DFT results

* pyrite-type rhodium ditelluride (100) surface: r²SCAN+rVV10 work function 4.61 eV
* SrCu₃As₂ (001) surface (space group C2/m): DFT-r2SCAN work function 2.48 eV
* Ir₂Si (331) surface (space group Fm3̄m): DFT-r2SCAN work function 5.14 eV
* Fe₃Co (110) surface (space group P4/mmm), outermost layer FeCo, subsurface 2 Fe: DFT-r2SCAN work function 3.74 eV
* skutterudite SrRu₄Sb₁₂ (211) surface, outermost layer Sb, subsurface Sb and Sb: DFT-r2SCAN work function 4.73 eV
* ReAlGe (001) surface (space group P4/nmm): DFT-r2SCAN work function 4.79 eV
* Mn₅SiB₂ (001) surface (space group I4/mcm), outermost layer Si, subsurface 2 Mn: DFT-r2SCAN work function 4.63 eV
* Ca₂Pd₂Sn (100) surface (space group C2/c): DFT-r2SCAN work function 3.01 eV
* Ba₆Pd₂Zn, slab model of the (112̄0) surface, ~8 Å thick, indexed on the ordered crystal's axes, outermost Ba replaced by La: DFT-PBEsol work function 2.41 eV
* YMgAg (112̄1) surface (space group P6̄2m), outermost layer 2 Ag, subsurface 2 Y: DFT-r2SCAN work function 3.46 eV
* Fe₄Ni₅ (010) surface (space group Immm), thickness t = 17.6 Å: DFT-PBEsol (remark: doubtful: a label or description may not fit the structure that was computed) work function 4.31 eV
* ScPtSn (112̄2) surface (space group P6̄2c), outermost layer half a plane of Pt, subsurface Pt and Sn: DFT-r2SCAN work function 4.44 eV